Calculated properties

crystal & symmetry & system & method & remark & result \\
\hline
AmCN2Cl & P2_1/m, #11 & - & r²SCAN & - & Am spin moment magnitude (with SOC) 5.41 Bohr magnetons; net spin moment μS from a spin-orbit calculation 5.83 μB per formula unit \\
ZnMgBa3 & Cmcm, #63 & - & r²SCAN & - & shear modulus G 9.4 GPa; modulus of elasticity in tension 23.0 GPa; ν 0.22; ρ_calc 3.83 g/cm3; bulk modulus 13.6 GPa; A^U 0.09 \\
GaSr3Na3P4 & P6_3mc, #186 & - & r2SCAN+rVV10 & - & E_f -0.96 eV/atom \\
In3Cu4Ca2 & Cmce, #64 & - & r²SCAN & - & volume-normalized absorption cross section of a small nanosphere in water (400–700 nm) 25 μm²/μm³; volume-normalized absorption cross section of a small nanosphere in water (700–1350 nm) 3.9 μm²/μm³ \\
AlNbZrC & P6_3mc, #186 & - & r²SCAN & - & imaginary part of the interband dielectric function at 3 eV 14; imaginary part of the interband dielectric function at 5 eV 11 \\
C15H13AgN8O3 & P-1, #2 & - & r2SCAN+rVV10 & - & energy above the convex hull 380 meV per atom; cohesive energy Ec 4.88 eV/atom; ρ_calc 1.86 g/cm3 \\
AgGe2As3 & Cc & - & r²SCAN & - & V/N 23.9 A^3/atom \\
Al4GeO8(71-1) surface & C2/m, #12 & terminated by Al4GeO8 over Al4GeO8 & r²SCAN & - & surface formation energy 1.87 J/m² \\
NbTaO5 & Cm, #8 & - & r²SCAN & doubtful: it relaxed to a cell whose proportions differ from the given one's by over 8% & K0 64 GPa \\
ordered CsI0.25Br0.75 & Cmmm, #65 & - & r2SCAN+SOC & - & VB spin splitting 0.00 meV; coefficient α of the SOC-induced valence-band spin splitting 0.00 eV Å; conduction-band spin splitting 0.00 meV; spin-splitting coefficient αCB 0.00 eV Å \\
PbFCl-type calcium bromide fluoride & - & - & r2SCAN+rVV10 & - & energy above the convex hull 0.0 meV per atom; cohesive energy Ec 4.86 eV/atom; ρ_calc 3.89 g/cm3 \\
Co2MnSi (111) on top of Ca4Sb2O (001) & - & - & r2SCAN+rVV10 & - & shortest distance across the interface 2.60 Å; potential step due to the interface dipole 1.06 eV \\
AlCuHf2 & Amm2, #38 & - & r²SCAN & - & L* value 73; a* coordinate in CIELAB color space -1; color parameter b* 7; colour coordinate C* (CIELAB) 7 \\
Dy2Cu(SO4)2(TeO3)2 & P-1 & - & r2SCAN+U & - & highest spin magnetic moment μ_spin in any atom-centred sphere with 4f moments left out 0.72 Bohr magnetons \\
ordered Ta0.6Nb0.4C & Immm, #71 & (010) biaxial strain, ε∥ = +2.25%, ε⊥ = 0 & r2SCAN-L & - & density of electronic states g(E) within roughly 0.2 eV on either side of the Fermi level 0.364 states/eV per atom \\
InAsSe3S & P1, #1 & - & r2SCAN+rVV10 & - & bulk modulus 21.9 GPa \\
ZrWSn2S8 & C2/m & - & r2SCAN+D3(BJ)-ATM+SOC & - & theoretical VBM–CBM gap 0.00 eV \\
CrLi5Br8 & Cmmm, #65 & - & r2SCAN+U & - & electron effective mass for density of states calculations 3.7 m₀; conduction band effective density of states Nc at 300 K 1.8e+20 per cm³; energy of the next same-spin conduction band above the lowest conduction band 0.05 eV; separation between Ec↑ and Ec↓ 1.61 eV; hole effective mass mp* 2.9 m₀; mh* (DOS) 4.5 m₀ \\
Cr8FeZn3S16 & R3m, #160 & - & r²SCAN & - & VBM offset between the two spin channels 0.64 eV; spin splitting between the conduction band edges 0.03 eV \\
GdPdCd & P-62m & - & r²SCAN & - & minimum Pd–Cd interatomic distance 2.77 Å; minimum Gd–Pd interatomic distance 3.04 Å \\
AuCu6Pd5 & Cmmm, #65 & - & r²SCAN & - & resistivity–mean free path product along the worst axis 13.3 ×10⁻¹⁶ Ω m² \\
K2Ge3Te5 & C2/m, #12 & - & r2SCAN+rVV10 shifted to the HSE06 gap & - & direct optical absorption coefficient α at λ = 589 nm 19 per μm; theoretical maximum power conversion efficiency of a 0.5 μm thick solar cell from direct absorption 4.3 % \\
CaH2P2O7 & C2/c & O vacancy, site 8f at 0.09 0.24 0.6, in the growth that favours it most & r2SCAN with HSE06 band edges & further charges may be stable & defect formation energy at the valence band maximum (q = +2) -3.48 eV; defect formation energy at the valence band maximum (q = +1) 0.03 eV; defect formation energy at the valence band maximum (q = 0) 2.42 eV \\
Sn3La7N2 & Cmmm, #65 & - & Meep, on r2SCAN & - & extinction ratio of the wire grid at 193 nm 11.2 dB; transmittance of the wire-grid polariser at a wavelength of 193 nm 26 % \\
InCo3Sc4 & P4/mmm, #123 & - & r²SCAN & - & magnetic moment 0.18 μB per atom \\
Sn4Ge4Se5Te3 & Pm & - & rev-vdW-DF2 & - & E_f -0.27 eV/atom \\
GaSc2P & Cmcm, #63 & (001) biaxial strain, ε = -0.5% & HSE & - & density of electronic states g(E) within roughly 0.2 eV on either side of the Fermi level 0.364 states/eV per atom; energy difference ΔE with respect to the unstrained lattice 0.619 meV per atom; mean in-plane stress σ∥ (positive = tensile) -0.954 GPa \\
SnGa3Nb12 & Pmmm, #47 & - & r²SCAN & - & bare Drude plasma energy 3.16 eV; lowest unscreened intraband plasma energy over electric-field directions 3.10 eV; energy of the lowest plasmon mode 19.27 eV; opaque-surface solar absorptance α_sol 37 %; visible light transmittance of a 10 nm film 18 %; energy width ΔE of the hyperbolic window 0.00 eV \\
ScTi2In3 & Cmmm & - & RPA@r2SCAN & - & E_f -0.27 eV/atom \\
Nb3TeBr3Cl4 & P3m1, #156 & - & HSE & - & theoretical Eg^dir 1.59 eV \\
C16H16BrNO2 & P-1 & - & r2SCAN+rVV10 & - & N 2p orbital occupancy per atom 3.4; mean energy of the filled nitrogen 2p states measured from the valence band edge -4.17 eV; Br 4p orbital occupancy per atom 5.1; mean energy of the filled bromine 4p states measured from the valence band edge -2.51 eV \\
BiRh7 & Fm-3m, #225 & - & r²SCAN & - & V/N 14.8 A^3/atom \\